| Compound | Symmetry | Functional | Result |
|---|---|---|---|
| InGaAsSb | #31 | PBEsol | conventional cell volume 225.7 Å³; number of atoms in the cell 8 |
| Ca4Sn3As5 | #8 | r2SCAN+SOC | conventional cell volume (24 atoms) 602.1 Å³; volume per atom 25.09 Å³ |
| AuHf2(PO4)3 | #5 | r2SCAN | conventional cell volume (Z = 4) 1040 Å³ |
| FrK2H3 | #164 | r2SCAN | conventional cell volume 157.4 Å³; number of atoms in the cell 6 |
| IrPt3Si8 | #221 | MS-B86bl | conventional cell volume (Z = 1) 188.9 Å³ |
| YAlHf2O7 | #63 | r2SCAN | conventional cell volume 491.5 Å³; number of atoms in the cell 44 |
| YScNb2O8 | P2 | PBE | conventional cell volume (Z = 1) 149.2 Å³ |
| AuNbS2 | #194 | PBEsol | conventional cell volume (Z = 2) 144.6 Å³ |
| Sc4TaP4N | #71 | PBEsol | conventional cell volume 321.4 Å³; number of atoms in the cell 20; volume per atom 16.07 Å³ |
| Ag2CrO4 | Pnma | r2SCAN | conventional cell volume 383.6 Å³; number of formula units Z 4 |
| Cu2Mg2O3 | #6 | r2SCAN | conventional cell volume 774.6 Å³; number of atoms in the cell 77 |
| Pd3In2Sn3 | #166 | MACE-MPA-0 (machine-learned potential) | conventional cell volume (hexagonal axes) 507.5 Å³; number of atoms in the cell 24 |